Calculated properties

CaFe12B6 (No. 166)
functional: r²SCAN
mean Bader effective charge QB of Ca: 1.40 e
mean Bader effective charge QB of Fe: 0.28 e
mean Bader effective charge QB of B: -0.79 e

Li2AgSb (No. 216)
functional: LDA
remark: doubtful: it includes the strain energy of another functional's geometry
formation energy: -0.5 eV per atom